Calculated properties

Crystal & Symmetry & Method & Remark & Result \\
\hline
BaSbSe2F & #2 & HSE06 + spin-orbit coupling & - & undoped conductivity over relaxation time (best conducting, 900 K) 0.00052 ×10¹⁸ per Ω m s; undoped conductivity over relaxation time (second, 900 K) 0.00021 ×10¹⁸ per Ω m s \\
Bi2Te2S & P21/m & r²SCAN + spin-orbit coupling & The undoped crystal's own electrons and holes change the coefficient by 10 μV/K or more up to 10¹⁹ per cm³ at 300 K, up to 10²⁰ at 600 K and up to 10²¹ at 900 K, and the second set's often at heavier doping and lower temperature too. Those values, of which some even have their sign reversed, hang on the gap, and on giving electrons and holes the same relaxation time. r2SCAN usually makes a gap too narrow. HSE06 gives these bands a gap of 0.18 eV & undoped conductivity over relaxation time (third, 300 K) 0.25 ×10¹⁸ per Ω m s; undoped conductivity over relaxation time (third, 600 K) 1.4 ×10¹⁸ per Ω m s; undoped conductivity over relaxation time (third, 900 K) 2.8 ×10¹⁸ per Ω m s \\
NaBaBi & #189 & r²SCAN + spin-orbit coupling & The undoped crystal's own electrons and holes change the coefficient by 10 μV/K or more up to 10¹⁸ per cm³ at 600 K and up to 10¹⁹ at 900 K, and the second set's often at heavier doping and lower temperature too. Those values, of which some even have their sign reversed, hang on the gap, and on giving electrons and holes the same relaxation time. r2SCAN usually makes a gap too narrow. HSE06 gives these bands a gap of 0.47 eV & undoped conductivity over relaxation time (a, 300 K) 1.5e-05 ×10¹⁸ per Ω m s; undoped conductivity over relaxation time (a, 600 K) 0.0086 ×10¹⁸ per Ω m s; undoped conductivity over relaxation time (a, 900 K) 0.091 ×10¹⁸ per Ω m s; undoped conductivity over relaxation time (c, 300 K) 1.8e-05 ×10¹⁸ per Ω m s; undoped conductivity over relaxation time (c, 600 K) 0.012 ×10¹⁸ per Ω m s; undoped conductivity over relaxation time (c, 900 K) 0.17 ×10¹⁸ per Ω m s \\
GaAlP2 & #160 & r²SCAN + spin-orbit coupling & - & undoped conductivity over relaxation time (a, 900 K) 0.00014 ×10¹⁸ per Ω m s; undoped conductivity over relaxation time (c, 900 K) 0.00016 ×10¹⁸ per Ω m s \\
La6Ge3S14 & #143 & HSE06 + spin-orbit coupling & - & undoped conductivity over relaxation time (900 K) 4.4e-05 ×10¹⁸ per Ω m s \\
HgGa4Sb4Te & #160 & HSE06 + spin-orbit coupling & - & undoped conductivity over relaxation time (a, 300 K) 0.00085 ×10¹⁸ per Ω m s; undoped conductivity over relaxation time (a, 600 K) 0.069 ×10¹⁸ per Ω m s; undoped conductivity over relaxation time (a, 900 K) 0.38 ×10¹⁸ per Ω m s \\
SrV2O6 & #162 & r²SCAN + spin-orbit coupling & - & undoped conductivity over relaxation time (a, 900 K) 0.00017 ×10¹⁸ per Ω m s; undoped conductivity over relaxation time (c, 900 K) 6.3e-05 ×10¹⁸ per Ω m s \\
Ge3As2Te6 & #160 & r²SCAN + spin-orbit coupling & The undoped crystal's own electrons and holes change the coefficient by 10 μV/K or more up to 10²⁰ per cm³ at 300 K, up to 10²⁰ at 600 K and up to 10²⁰ at 900 K, and the second set's often at heavier doping and lower temperature too. Those values hang on the overlap, and on giving electrons and holes the same relaxation time. r2SCAN can close a real gap. HSE06 gives these bands no gap & undoped conductivity over relaxation time (a, 300 K) 26 ×10¹⁸ per Ω m s; undoped conductivity over relaxation time (a, 600 K) 31 ×10¹⁸ per Ω m s; undoped conductivity over relaxation time (a, 900 K) 37 ×10¹⁸ per Ω m s \\
La3SnO6 & #36 & HSE06 + spin-orbit coupling & - & undoped conductivity over relaxation time (300 K) 35 ×10¹⁸ per Ω m s; undoped conductivity over relaxation time (600 K) 41 ×10¹⁸ per Ω m s; undoped conductivity over relaxation time (900 K) 42 ×10¹⁸ per Ω m s \\
AgCuZnGeTe4 & I-4 & r²SCAN + spin-orbit coupling & The undoped crystal's own electrons and holes change the coefficient by 10 μV/K or more up to 10²⁰ per cm³ at 300 K, up to 10²⁰ at 600 K and up to 10²⁰ at 900 K, and the second set's often at heavier doping and lower temperature too. Those values, of which some even have their sign reversed, hang on the overlap, and on giving electrons and holes the same relaxation time. r2SCAN can close a real gap. HSE06 gives these bands a gap of 0.19 eV & undoped conductivity over relaxation time (300 K) 9.5 ×10¹⁸ per Ω m s; undoped conductivity over relaxation time (600 K) 12 ×10¹⁸ per Ω m s; undoped conductivity over relaxation time (900 K) 15 ×10¹⁸ per Ω m s \\
Ba2TeSe2 & #139 & HSE06 + spin-orbit coupling & - & undoped conductivity over relaxation time (900 K) 9.3e-05 ×10¹⁸ per Ω m s \\
SrAg2Se2 & #164 & r²SCAN + spin-orbit coupling & The undoped crystal's own electrons and holes change the coefficient by 10 μV/K or more up to 10¹⁸ per cm³ at 900 K, and the second set's often at heavier doping and lower temperature too. Those values hang on the gap, and on giving electrons and holes the same relaxation time. r2SCAN usually makes a gap too narrow. HSE06 gives these bands a gap of 1.39 eV & undoped conductivity over relaxation time (600 K) 0.00038 ×10¹⁸ per Ω m s; undoped conductivity over relaxation time (900 K) 0.016 ×10¹⁸ per Ω m s \\
In2GeS & #122 & HSE06 + spin-orbit coupling & - & undoped conductivity over relaxation time (600 K) 0.0091 ×10¹⁸ per Ω m s; undoped conductivity over relaxation time (900 K) 0.16 ×10¹⁸ per Ω m s \\
TiAl3-type TaGa3 & - & r²SCAN + spin-orbit coupling & The undoped crystal's own electrons and holes change the coefficient by 10 μV/K or more up to 10²¹ per cm³ at 300 K, up to 10²¹ at 600 K and up to 10²¹ at 900 K, and the second set's often at heavier doping and lower temperature too. Those values, of which some even have their sign reversed, hang on the overlap, and on giving electrons and holes the same relaxation time. HSE06 gives these bands no gap & undoped conductivity over relaxation time (300 K) 81 ×10¹⁸ per Ω m s; undoped conductivity over relaxation time (600 K) 92 ×10¹⁸ per Ω m s; undoped conductivity over relaxation time (900 K) 100 ×10¹⁸ per Ω m s \\
CaCuSb & #194 & HSE06 + spin-orbit coupling & - & undoped conductivity over relaxation time (300 K) 0.32 ×10¹⁸ per Ω m s; undoped conductivity over relaxation time (600 K) 2.2 ×10¹⁸ per Ω m s; undoped conductivity over relaxation time (900 K) 5.1 ×10¹⁸ per Ω m s \\
Y2MgGe2 & #127 & r²SCAN + spin-orbit coupling & The undoped crystal's own electrons and holes change the coefficient by 10 μV/K or more up to 10²¹ per cm³ at 300 K, up to 10²¹ at 600 K and up to 10²¹ at 900 K, and the second set's often at heavier doping and lower temperature too. Those values hang on the overlap, and on giving electrons and holes the same relaxation time. r2SCAN can close a real gap. HSE06 gives these bands no gap & undoped conductivity over relaxation time (a, 300 K) 110 ×10¹⁸ per Ω m s; undoped conductivity over relaxation time (a, 600 K) 110 ×10¹⁸ per Ω m s; undoped conductivity over relaxation time (a, 900 K) 110 ×10¹⁸ per Ω m s; undoped conductivity over relaxation time (c, 300 K) 210 ×10¹⁸ per Ω m s; undoped conductivity over relaxation time (c, 600 K) 210 ×10¹⁸ per Ω m s; undoped conductivity over relaxation time (c, 900 K) 210 ×10¹⁸ per Ω m s \\
ZrSe3 & #11 & r²SCAN + spin-orbit coupling & The undoped crystal's own electrons and holes change the coefficient by 10 μV/K or more up to 10¹⁸ per cm³ at 600 K and up to 10¹⁹ at 900 K, and the second set's often at heavier doping and lower temperature too. Those values, of which some even have their sign reversed, hang on the gap, and on giving electrons and holes the same relaxation time. r2SCAN usually makes a gap too narrow. HSE06 gives these bands a gap of 0.93 eV & undoped conductivity over relaxation time (best conducting, 300 K) 0.00016 ×10¹⁸ per Ω m s; undoped conductivity over relaxation time (best conducting, 600 K) 0.12 ×10¹⁸ per Ω m s; undoped conductivity over relaxation time (best conducting, 900 K) 1.4 ×10¹⁸ per Ω m s; undoped conductivity over relaxation time (second, 300 K) 9.1e-05 ×10¹⁸ per Ω m s; undoped conductivity over relaxation time (second, 600 K) 0.054 ×10¹⁸ per Ω m s; undoped conductivity over relaxation time (second, 900 K) 0.54 ×10¹⁸ per Ω m s \\
ZrPdSn & F-43m & HSE06 + spin-orbit coupling & - & undoped conductivity over relaxation time (300 K) 1.9e-05 ×10¹⁸ per Ω m s; undoped conductivity over relaxation time (600 K) 0.025 ×10¹⁸ per Ω m s; undoped conductivity over relaxation time (900 K) 0.35 ×10¹⁸ per Ω m s \\
Ag6TeO6 & R-3 & HSE06 + spin-orbit coupling & - & undoped conductivity over relaxation time (a, 900 K) 0.0096 ×10¹⁸ per Ω m s; undoped conductivity over relaxation time (c, 900 K) 0.0069 ×10¹⁸ per Ω m s \\
InAlTe2 & #140 & r²SCAN + spin-orbit coupling & The undoped crystal's own electrons and holes change the coefficient by 10 μV/K or more up to 10¹⁹ per cm³ at 300 K, up to 10¹⁹ at 600 K and up to 10²⁰ at 900 K, and the second set's often at heavier doping and lower temperature too. Those values hang on the gap, and on giving electrons and holes the same relaxation time. r2SCAN usually makes a gap too narrow. HSE06 gives these bands a gap of 0.18 eV & undoped conductivity over relaxation time (300 K) 0.44 ×10¹⁸ per Ω m s; undoped conductivity over relaxation time (600 K) 2.1 ×10¹⁸ per Ω m s; undoped conductivity over relaxation time (900 K) 4.4 ×10¹⁸ per Ω m s \\
Ca4NiO6 & R-3c & r²SCAN+U + spin-orbit coupling & The holes are so heavy that they may hop rather than move in bands, which the calculation assumes & undoped conductivity over relaxation time (a, 900 K) 0.00014 ×10¹⁸ per Ω m s; undoped conductivity over relaxation time (c, 900 K) 0.00015 ×10¹⁸ per Ω m s \\
ZnAlSbTe & #160 & r²SCAN + spin-orbit coupling & - & undoped conductivity over relaxation time (a, 900 K) 0.00063 ×10¹⁸ per Ω m s; undoped conductivity over relaxation time (c, 900 K) 0.00046 ×10¹⁸ per Ω m s \\
orthorhombic Cu2GeSe3 & - & r²SCAN + spin-orbit coupling & The undoped crystal's own electrons and holes change the coefficient by 10 μV/K or more up to 10²¹ per cm³ at 300 K, up to 10²¹ at 600 K and up to 10²¹ at 900 K, and the second set's often at heavier doping and lower temperature too. Those values, of which some even have their sign reversed, hang on the overlap, and on giving electrons and holes the same relaxation time. r2SCAN can close a real gap & undoped conductivity over relaxation time (300 K) 26 ×10¹⁸ per Ω m s; undoped conductivity over relaxation time (600 K) 30 ×10¹⁸ per Ω m s; undoped conductivity over relaxation time (900 K) 35 ×10¹⁸ per Ω m s \\
Bi2O2Te & #139 & HSE06 + spin-orbit coupling & - & undoped conductivity over relaxation time (300 K) 1.6 ×10¹⁸ per Ω m s; undoped conductivity over relaxation time (600 K) 6.2 ×10¹⁸ per Ω m s; undoped conductivity over relaxation time (900 K) 12 ×10¹⁸ per Ω m s \\